Computed values

According to HSE06, the Ti-Mo-Al compound Ti3MoAl4 (C2/m, monoclinic) has a volume of the conventional unit cell of 250.1 Å³, a number of formula units Z of 2 and a volume per atom of 15.63 Å³.
According to SevenNet-0 (machine-learned potential), Ga3AlP4 (gallium aluminum phosphide) (P-4m2, tetragonal) has a volume of the conventional unit cell of 167.1 Å³ and a number of formula units Z of 1.
According to r²SCAN, Au3TlGe (P4mm) has a volume of the conventional unit cell (5 atoms) of 112.6 Å³.
According to r2SCAN+rVV10, Mg2InSbTe2 (Pmn21) has a volume of the conventional unit cell (Z = 2) of 407.0 Å³ and a volume per atom of 33.92 Å³.
At the PET-MAD-S 1.6 (machine-learned potential) level, In2Ga3AlAs6 (indium gallium aluminum arsenide) (P3m1, trigonal) shows a volume of the conventional unit cell (12 atoms) of 296.4 Å³.
At the PET-OMAD-S (machine-learned potential) level, BC8 germanium shows a volume of the conventional unit cell of 333.7 Å³ and a number of atoms in the cell of 16.
At the PBE+D3(BJ) level, Sb2Sr2CaCu2O8 (I4/mmm, tetragonal) shows a volume of the conventional unit cell (30 atoms) of 423.3 Å³.
At the r²SCAN level, CaMgV4O10 (calcium magnesium vanadium oxide) (Amm2, orthorhombic) shows a volume of the conventional unit cell of 429.5 Å³, a number of atoms in the cell of 32 and a volume per atom of 13.42 Å³.
At the HSE06 level, the Nb-Ru-Mo compound Nb3Ru2Mo3 (Immm, orthorhombic) shows a volume of the conventional unit cell (Z = 2) of 251.7 Å³ and a volume per atom of 15.73 Å³.
At the HSE06 level, Cd4SbAsCl2 (I-4) shows a volume of the conventional unit cell (16 atoms) of 507.8 Å³ and a volume per atom of 31.74 Å³.
At the HSE06 level, Ca3MoO6 (calcium molybdenum oxide) (R-3, rhombohedral) shows a volume of the conventional unit cell (hexagonal axes) of 826.2 Å³ and a number of formula units Z of 6.
At the LDA level, Si2CO6 (C2, monoclinic) shows a volume of the conventional unit cell (18 atoms) of 180.9 Å³.
At the r2SCAN+rVV10 level, the Rh-Ir-Pt-Cu compound Rh2IrPt4Cu2 (I4mm, tetragonal) shows a volume of the conventional unit cell of 249.1 Å³ and a number of formula units Z of 2.
At the LDA level, TaNb2C2 (tantalum niobium carbide) (Immm, orthorhombic) shows a volume of the conventional unit cell (Z = 2) of 126.3 Å³ and a volume per atom of 12.63 Å³.
At the HSEsol+SOC level, Cs2AuCdI (P4/nmm) shows a volume of the conventional unit cell of 451.1 Å³ and a number of formula units Z of 2.
According to LDA, K2YScTe4 (potassium yttrium scandium telluride) (P2/m, monoclinic) has a volume of the conventional unit cell (Z = 1) of 252.3 Å³.
At the r2SCAN+SOC level, Cu2SnTe3 (Imm2) shows a volume of the conventional unit cell of 345.0 Å³ and a number of atoms in the cell of 12.
At the r²SCAN level, Bi2Si3O9 (P6_3/m, hexagonal) shows a volume of the conventional unit cell (Z = 2) of 385.8 Å³.
According to r²SCAN, WV4 (P-1) has a volume of the conventional unit cell of 68.87 Å³, a number of atoms in the cell of 5 and a volume per atom of 13.77 Å³.
At the PW91 level, NaNbO2 (sodium niobium oxide) (P3m1, trigonal) shows a volume of the conventional unit cell (8 atoms) of 93.78 Å³.
According to r²SCAN, the Nb-Pd-Zn compound NbPdZn2 (P4/mmm, tetragonal) has a volume of the conventional unit cell of 1192 Å³ and a number of atoms in the cell of 80.
At the r2SCAN+U level, Na2Mn(PO4)F (P2_1/c, monoclinic) shows a volume of the conventional unit cell (Z = 8) of 861.1 Å³.
According to PET-OMat-S (machine-learned potential), Cs2MnCoI6 (cesium manganese cobalt iodide) (P-3m1, trigonal) has a volume of the conventional unit cell of 412.7 Å³ and a number of atoms in the cell of 10.
According to PBEsol, ordered Ga0.5Al0.5Ni (Fm-3m, cubic) has a volume of the conventional unit cell (16 atoms) of 188.2 Å³.